Computed values

r²SCAN+rVV10 predicts that Rb3Ag2CaBr9 in P-3m1 has an imaginary part of the dielectric constant due to interband transitions at 0.5 eV of 21, an imaginary part of the dielectric constant due to interband transitions at 0.75 eV of 10, an imaginary part of the dielectric constant due to interband transitions at 1 eV of 7.2, an imaginary part of the dielectric constant due to interband transitions at 1.25 eV of 1.9, an imaginary part of the dielectric constant due to interband transitions at 1.5 eV of 1.4 and an imaginary part of the dielectric constant due to interband transitions at 2 eV of 2.6. r²SCAN predicts that CaPd3In2 in P6_3/mmc has an imaginary part of the dielectric constant due to interband transitions at 0.5 eV of 90, an imaginary part of the dielectric constant due to interband transitions at 0.75 eV of 45, an imaginary part of the dielectric constant due to interband transitions at 1 eV of 22, an imaginary part of the dielectric constant due to interband transitions at 1.25 eV of 13, an imaginary part of the dielectric constant due to interband transitions at 1.5 eV of 11 and an imaginary part of the dielectric constant due to interband transitions at 2 eV of 6.3.